compound & space group & theory & remark & total magnetic moment [μB per formula unit] \\
\hline
As1 Ga2 Hg1 P3 Sn1 & Cm & r2SCAN+rVV10 & - & 0.00 \\
As1 Pd1 Ti1 & P$\bar{6}$2m & r2SCAN meta-GGA & other calculations of this phase find no net moment & 0.71 \\
Cu1 La2 S5 Sb1 & Pnma & r2SCAN+rVV10 & - & 0.00 \\
Ca3N2 & Pnma & r2SCAN meta-GGA & - & 0.00 \\
N2 Ti1 Zr2 & Immm & r2SCAN meta-GGA & - & 0.00 \\
β-manganese monoboride & - & DFT (PBE) & - & 1.82 \\
Ga1 Gd3 O6 & Cm & HSE06 hybrid DFT & another spin order may be lower & 21.0 \\
ZrBr2 & P-3m1 & DFT (PBE) & - & 0.00 \\
UIrSi & Pnma & r2SCAN meta-GGA & - & 0.00 \\
S1 Se7 Ti1 V3 & Pm & HSE06+D3(BJ) & another spin order may be lower & 3.00 \\
C15 Hf4 Zr12 & Im$\bar{3}$m & r2SCAN meta-GGA & - & 0.00 \\
L21 YAu$_2$In & - & r2SCAN meta-GGA & - & 0.00 \\
ε-titanium monoxide & - & r2SCAN meta-GGA & - & 0.00 \\
La2 O1 Sn1 & C2/c & HSEsol & - & 0.00 \\
Rh2 Se5 Si1 & Pnnm & r2SCAN+rVV10 & - & 0.00 \\
Be2 Pd1 S3 & P$\bar{4}$m2 & r2SCAN meta-GGA & - & 0.00 \\